formula, symmetry, system, theory, remark, result, expt.
Ta5As4, I4/m, -, PBEsol+SOC, -, critical temperature for superconductivity with Coulomb parameter μ* = 0.10 0.12 K; critical temperature for superconductivity with Coulomb parameter μ* = 0.16 0.00 K, -
Y3Zn2, P4/mmm, -, r2SCAN, -, Y–Zn nearest-neighbor distance 3.07 angstrom; d_NN(Y–Y) 3.55 angstrom, -
Mn6Co5Ge, Cmmm, -, r2SCAN, -, resistivity–mean free path product along the worst axis 20.6 ×10⁻¹⁶ Ω m²; transport spin polarization P_t 75 %, -
Ca2ZrPt3Si4, P-4m2, -, r2SCAN, -, unscreened Drude ħω_p 3.71 eV; smallest eigenvalue of the unscreened plasma frequency tensor 1.89 eV; lowest plasmon energy 17.04 eV; Q_LSP (−ε′/ε″) at 633 nm 0.15; α_s (opaque sample) 43 %; visible light transmittance of a 10 nm film 26 %, -
Ba2Pb, Pnma, -, r²SCAN+SOC, "The undoped crystal's own electrons and holes change the coefficient by 10 μV/K or more up to 10¹⁸ per cm³ at 300 K, up to 10¹⁹ at 600 K and up to 10²⁰ at 900 K, and the second set's often at heavier doping and lower temperature too. Those values, of which some even have their sign reversed, hang on the gap, and on giving electrons and holes the same relaxation time. r2SCAN usually makes a gap too narrow", undoped c-axis Seebeck coefficient at 300 K -184 uV/K; undoped c-axis Seebeck coefficient at 600 K -186 uV/K; undoped c-axis Seebeck coefficient at 900 K -188 uV/K, -
In3Na2TiO6, C2/m, -, PBEsol, -, cell volume per atom 15 Å3/atom, -
TiRhCoGa, F-43m, -, r2SCAN, not the ground state, Debye temperature from elastic constants 435.9 K, -
HoNiGe, Pnma, -, r2SCAN, -, volume-normalized absorption cross section of a small nanosphere in water (400–700 nm) 16 μm²/μm³; volume-normalized absorption cross section of a small nanosphere in water (700–1350 nm) 7.1 μm²/μm³, -
wurtzite-stannite Cu2MgSiS4, -, -, "AMSET without the carriers' screening of phonons (r²SCAN's bands fitted to HSE06's, with spin-orbit coupling)", -, "electron mobility at 600 K (AMSET) 54 cm2/V·s; n-type PF_max at 600 K calculated with AMSET 9.3 μW/(cm K²); n-type Seebeck coefficient S (10¹⁹ cm⁻³, 600 K, AMSET) -289 uV/K; peak n-type ZT at 600 K with an assumed lattice thermal conductivity 0.32; second-best-axis μ_n at 600 K computed with AMSET 55 cm2/V·s; polar optical phonon scattering rate of electrons in the pure crystal at 600 K 72.1 per ps", -
WMo6, I4/mmm, -, EAM (force field), -, "second-order elastic constant C44 118.2 GPa; ν_VRH 0.300; polycrystalline longitudinal sound velocity 6.235 km/s; speed of sound (shear waves, polycrystal) 3.333 km/s; Debye temperature from elastic constants 442.6 K", -
CoInGaO4, Imma, -, r²SCAN+U, -, vibrational free energy F_vib at T = 50 K 64 meV per atom; vibrational free energy F_vib at T = 100 K 63 meV per atom; vibrational free energy F_vib at T = 200 K 54 meV per atom; vibrational free energy F_vib at T = 298 K 38 meV per atom; vibrational free energy F_vib at T = 600 K -47 meV per atom; vibrational free energy F_vib at T = 1000 K -216 meV per atom, -
SrRuO3, C2/m, at 300 K, r2SCAN, -, median speed of heat-carrying phonons along the lowest-κ direction 2.4 km/s; median relaxation time of heat-carrying phonons along the lowest-κ direction 21 ps, -
Y4PdAu2Zn, R-3m, -, MACE-MPA-0 (machine-learned potential), -, lowest q = 0 optical phonon frequency ν_opt (minus sign if imaginary) 42.64 cm-1, -
ordered Mg0.4Cd0.6Se, I-4m2, "N_Se, site 4f at 0 0.5 0.65, in the growth that favours it most", r²SCAN+rVV10 with HSE06 band edges, further charges may be stable, "formation energy (charge +3, Fermi level at VBM) 3.41 eV; formation energy (charge +2, Fermi level at VBM) 3.21 eV; formation energy (charge +1, Fermi level at VBM) 3.21 eV; formation energy (charge 0, Fermi level at VBM) 3.17 eV; formation energy (charge -1, Fermi level at VBM) 3.61 eV", -
AlAsSe3, C2/m, -, r²SCAN+rVV10, -, K/μ 1.96; v_l 2.98 km/s; transverse sound velocity 1.64 km/s; Debye velocity 1.83 km/s; Θ_D 183 K; amorphous limit of the lattice thermal conductivity 0.39 W/(m K), -
LaYZn2As2O2, P4mm, "Mg_Y, in the growth that favours it most", r²SCAN with HSE06 band edges, -, "formation energy (charge 0, Fermi level at VBM) 1.72 eV; formation energy (charge -1, Fermi level at VBM) 1.73 eV", -
Ca3AsCl3, Pm-3m, C_As, r²SCAN+rVV10 with HSE06 band edges, -, unpaired electron number in the q = +1 state 2; unpaired electron number in the q = 0 state 1; unpaired electron number in the q = -1 state 0.00, -
AgMoTeO6, P-31c, -, r2SCAN, -, CBM effective mass 2.90 mₑ, -
Cu6TaNbS8, P-4m2, -, HSE06, -, high-frequency dielectric constant 5.35; refractive index 2.31; birefringence 0.000; reflectivity below the band gap 0.157; electronic polarizability 46.8 Å³ per formula unit, -
CsMnF4, P4/n, -, r²SCAN+U, -, electron effective mass in the ab plane 4.0 mₑ; electron effective mass m_e* along the c direction 3.6 mₑ, -
ordered W0.5Mo0.5Se2, P-6m2, Mo_i, HSE06, further charges may be stable, donor level (+/0) above E_v 1.36 eV; donor level (+/0) below E_c 0.07 eV, -
La5AuSe4 (001) surface, Immm, "outermost layer LaSe, subsurface LaAu", r²SCAN+rVV10, -, E_vac − E_F 2.7 eV, -
Y2AsI2, P-3m1, -, r²SCAN+rVV10, -, density of states at the Fermi level with spin-orbit coupling 0.29 per eV per atom, -
In2Te2S, Imm2, -, DD-r²SCANH with spin-orbit coupling, -, calculated bandgap 2.0 eV, -
film of YNiSb(100) [F-43m] on LaCuOS(001) [P4/nmm], -, -, r²SCAN+rVV10, -, work per unit area to separate the interface into two free surfaces 1.94 J m⁻²; shortest film–substrate distance 2.21 angstrom; interface dipole barrier -0.213 eV, -
IrSbTe, P213, "V_Sb, in the growth that favours it most", r²SCAN with HSE06 band edges, further charges may be stable, "formation energy (charge +1, Fermi level at VBM) 2.67 eV; formation energy (charge 0, Fermi level at VBM) 3.29 eV; formation energy (charge -1, Fermi level at VBM) 4.32 eV", -
Bi3FeO6, Cmc21, -, r²SCAN+U, -, energy above the hull (EAH) 70 meV per atom; ρ 8.38 g/cm³; ΔE_f with SOC -1.243 eV/atom, -
tetragonal SrWO4, -, Li_Sr, r²SCAN with HSE06 band edges, -, unpaired electron number in the q = +1 state 0.00; unpaired electron number in the q = 0 state 1; unpaired electron number in the q = -1 state 0.00, -
RbNpTaO6, Imma, -, HSE06, -, calculated direct band gap 3.43 eV, -
amorphous Ga2O3, -, Mo on Ga's site, HSE06, this method missed its lab check; a learned potential made the glass; often inside a band, σ[ε_vert(+2→+1) − E_VBM] over sites 0.23 eV, -
Pd4Se, P-421c, -, r2SCAN, -, volumetric expansion from zero-point vibrations relative to the static lattice 0.42 % of volume; equilibrium volume at 300 K 16.04 Å3/atom; theoretical density at a temperature of 300 K 10.45 g/cm³; bulk modulus without zero-point or thermal effects 148 GPa; bulk modulus B at 0 K 145 GPa; bulk modulus B at 300 K 138 GPa, density 10.74 g/cm³ (pycnometry)
Li2ScReN4, I212121, -, r²SCAN shifted to the HSE06 gap, -, real part of the refractive index for E ∥ a at 589 nm 2.48; index of refraction along b at a wavelength of 589 nm 2.58; RI at 589 nm (along c) 2.60, -